Computed values

DFT-r2SCAN gives KBaCeTaO6 (F-43m) a net magnetic moment of 0.00 μB/atom.

DFT (LDA) predicts that Cd2MnSe3 (P63mc) (on the lattice of Cd2MnS3) has a net magnetic moment of 0.81 μB/atom.

DFT-r2SCAN gives LiCa3RuO6 (R-3c) a net magnetic moment of 0.00 μB/atom.

DFT-r2SCAN predicts that Mn2CoAl3 (P4/mmm) has a net magnetic moment of 0.87 μB/atom.

r2SCAN+rVV10 predicts that Hf5CuSn3 (P63/mcm) has a net magnetic moment of 0.00 μB/atom.

DFT-r2SCAN gives VFe8 (I4/mmm) a net magnetic moment of 1.98 μB/atom.

DFT-r2SCAN gives FeAl6Ge2 (P-62m) a net magnetic moment of 0.00 μB/atom.

HSE06+D3 gives Hg3CdTe4 (P-43m) a net magnetic moment of 0.00 μB/atom.

r2SCAN+rVV10 predicts that Y4NiTe3 (Cmmm) has a net magnetic moment of 0.00 μB/atom.

r2SCAN+rVV10 gives BaSr2Eu2Cl10 (I4/mmm) a net magnetic moment of 0.93 μB/atom.

r2SCAN+rVV10 gives YMgTe2 (Amm2) a net magnetic moment of 0.00 μB/atom.

DFT-r2SCAN gives YNi9In2 (P4/mbm) a net magnetic moment of 0.00 μB/atom.

DFT-PBEsol gives AgCr4MnSe8 (F-43m) (-2.4% (001) biaxial strain) a net magnetic moment of 1.14 μB/atom.

PBEsol+U predicts that dittmarite-type KH2MnPO5 (remark: not the ground state) has a net magnetic moment of 0.50 μB/atom.

r2SCAN+U predicts that MnCrO3 (P-1) has a net magnetic moment of 0.00 μB/atom.

DFT-r2SCAN predicts that La2Ni15Ag2 (R-3m) has a net magnetic moment of 0.36 μB/atom.